First-principles data

| formula | space group | functional | remark | heat of formation [eV atom⁻¹] |
|---|---|---|---|---|
| Na2Al4O7 | P-3 | GGA-PBEsol | - | -2.75 |
| ordered Ga0.75Al0.25As0.25Sb0.75 | P3m1 | r²SCAN | - | -0.26 |
| TiTa2Se6 | C2/m | r²SCAN+rVV10 | - | -1.04 |
| Pb4CdSnSe6 | P-3m1 | r²SCAN | - | -0.63 |
| GdB6O9(OH)3 | R3c | r²SCAN | - | -2.46 |
| ordered InP0.6Sb0.4 | R3m | optB86b-vdW | doubtful: it includes the strain energy of another functional's geometry | -0.08 |
| ordered K0.5Rb0.5CdRuCl6 | C2 | r²SCAN | - | -1.27 |
| Ti2(PO4)2(SeO4) | Cc | r²SCAN | - | -2.31 |
| PmTb2In3Te6 | C2/m | r²SCAN+rVV10 | - | -1.15 |
| HoPtAl | Pnma | r²SCAN | - | -1.27 |
| Li2YLuSeS3 | Pm | AM05 | - | -1.76 |
| Zn2ZrO4 | Pbca | r²SCAN | - | -2.43 |